Simulation summary

HSEsol gives Ba2ZnSb2 (space group Ibam) a cell volume V (Z = 4) of 697.4 Å³. r2SCAN-L predicts that Pt5Sn (space group P-62m) has a cell volume V (Z = 1) of 98.38 Å³. rev-vdW-DF2 predicts that ZnCuO2 (space group P4mm) has a cell volume V (4 atoms) of 48.37 Å³ and a volume per atom of 12.09 Å³. LDA+U gives lutetium oxide iodide (space group P4/nmm) a cell volume V (6 atoms) of 128.1 Å³.